At the r2SCAN+rVV10 level, a-Ge-S-As (35 at.% S and 25 at.% As, balance Ge) (remark: a learned potential made the glass) shows a harmonic heat capacity (500 K) of 0.410 J/(g K) and a harmonic heat capacity (600 K) of 0.414 J/(g K). According to r2SCAN+D3(BJ), Ti2VSi2Ge in Cmmm has a density of states within about 0.2 eV of the Fermi level of 0.541 states/eV per atom. At the r2SCAN level, orthorhombic Ti₄Ru₃Pt in Pmmm shows a mean Bader basin volume (Ti) of 9.2 Å³, a mean Bader basin volume (Ru) of 19.7 Å³ and a mean Bader basin volume (Pt) of 21.6 Å³. According to r2SCAN, tetragonal CaFeCoB₂ in I-4m2 has a resistivity times mean free path along worst axis of 108 ×10⁻¹⁶ Ω m². At the r2SCAN level, rhombohedral La₂YRh₉ in R-3m shows a volume of 17.8 Å³ per atom. According to r2SCAN, hexagonal CaRh₆SiSb₃ in P-6m2 has an electrons per atom (filled shells, Rh 4d) of 8.5, a band centre from the Fermi level (filled shells, Rh 4d) of -2.79 eV, an electrons per atom (filled shells, Si 3p) of 2.6, a band centre from the Fermi level (filled shells, Si 3p) of -4.58 eV, an electrons per atom (filled shells, Sb 5s) of 1.5 and a band centre from the Fermi level (filled shells, Sb 5s) of -10.55 eV. At the r2SCAN level, monoclinic AgGa(SO₄)₂ in C2/m shows an electronic permittivity of 2.84, an ionic permittivity of 5.21, a refractive index of 1.68, a birefringence of 0.037, a reflectance below the gap of 0.065 and an electronic polarisability of 13.4 Å³ per formula unit. At the PBEsol level, VMo2NbSe8 in P-6m2 shows a density of states within about 0.4 eV of the Fermi level of 0.350 states/eV per atom, a spin polarisation near the Fermi level of -10.75 % and a largest spin moment on one atom of 1.197 μB. According to r2SCAN, FeB-type YNi in Pnma has an elastic constant (C44) of 33.9 GPa, an elastic constant (C55) of 27.3 GPa and an elastic constant (C66) of 21.1 GPa. According to r2SCAN with HSE06 band edges, Li(Mg) in orthorhombic Mg₂GaSbN₄ in Pmn2₁ (remark: further charges may be stable) has a transition level above valence band (0/-1) of 0.99 eV and a transition level below conduction band (0/-1) of 1.65 eV. According to PBEsol, CaMgS2 in R-3m has an elastic constant C33 of 125.3 GPa, an elastic constant C44 of 47.47 GPa, a Poisson's ratio (Hill average) of 0.239, a longitudinal speed of sound in a polycrystal of 6.893 km/s, a transverse speed of sound in a polycrystal of 4.039 km/s and an elastic Debye temperature of 492.9 K. At the BEEF-vdW level, an orthorhombic LaCo₂Ga₅(010) slab in Immm (17.1 Å thick) shows a density of states within about 0.2 eV of the Fermi level of 0.545 states/eV per atom. According to r2SCAN+rVV10, C16H14FeN6S4 in P-1 has an electron density of states mass of 3.0 m_e, an effective density of conduction states at 300 K of 1.3e+20 per cm³, a distance to the next conduction band of its spin of 0.12 eV, a distance to the conduction bottom of the other spin of 0.08 eV, a hole mass of 8.4 m_e and a hole density of states mass of 7.0 m_e. According to r2SCAN+rVV10, cubic Fr₂LiYbCl₆ in Fm-3m has a site moments (Yb) of 0.88 μB. According to r2SCAN, tetragonal Ta₄Nb₄Pt in I4/mmm has a field gradient's asymmetry (Ta) of 0.10, a field gradient Vzz (Nb) of 5.17 ×10²¹ V/m² and a field gradient's asymmetry (Nb) of 0.11. According to HSE06, monoclinic ZnCdHg₄Se₂Te₄ in C2 has a volume of 31.6 Å³ per atom. At the HSE06 level, HgIn4As4Se in R3m shows a magnetic moment of 0.00 μB per atom. At the HSE06 with spin–orbit coupling level, electrons in Ag2GaBO4 in I-4 shows a Seebeck coefficient at 900 K (doping 1e+18 per cm³) of -501 μV/K, a Seebeck coefficient at 900 K (doping 1e+19 per cm³) of -305 μV/K and a Seebeck coefficient at 900 K (doping 1e+20 per cm³) of -131 μV/K. According to r2SCAN, a tetragonal LiTiO₂(001) slab in I4₁/amd has a surface energy of 0.99 J/m². At the r2SCAN level, monoclinic ZnRuO₄ in P2/c (at T = 600 K) shows a frequency below which heat is carried in 100 nm grains (50%) of 89 cm-1 and a frequency below which heat is carried in 100 nm grains (90%) of 299 cm-1. At the r2SCAN level, tetragonal YRuRh₂B in P4/mmm shows a resistivity times mean free path along worst axis of 14.7 ×10⁻¹⁶ Ω m². According to r2SCAN, Ag4InSb in F-43m has a mean Bader charge (Ag) of -0.08 e, a mean Bader charge (In) of 0.43 e and a mean Bader charge (Sb) of -0.09 e. At the r2SCAN with spin–orbit coupling level, monoclinic LiLaIn₂Cl₆ in C2/m shows a valence spin splitting of 0.00 meV, a valence spin splitting coefficient α of 0.00 eV Å, a conduction spin splitting of 0.00 meV and a conduction spin splitting coefficient α of 0.00 eV Å. According to r2SCAN, tetragonal Mg₄IrAg₃ in P4/mmm has an interband ε2 (0.5 eV) of 85, an interband ε2 (0.75 eV) of 55, an interband ε2 (1 eV) of 38, an interband ε2 (1.25 eV) of 25, an interband ε2 (1.5 eV) of 19 and an interband ε2 (2 eV) of 14.